r2SCAN+rVV10 run on Cu1 K3 Te2 (space group R-3c) finished: unit cell volume (hexagonal axes) = 1430 Å³, number of formula units Z = 6
r2SCAN+rVV10 run on LaAsO3 (space group P21/c) finished: volume of the unit cell (20 atoms) = 304.8 Å³, volume per atom = 15.24 Å³
DFT (PBEsol) run on Pb5Sn5S6Te4 (space group Cm) finished: volume of the conventional unit cell = 1118 Å³, number of formula units Z = 2
r2SCAN+rVV10 run on Ag1 As3 Cr1 K4 (space group P2₁/m) finished: unit-cell volume = 520.4 Å³, number of formula units Z = 2, volume per atom = 28.91 Å³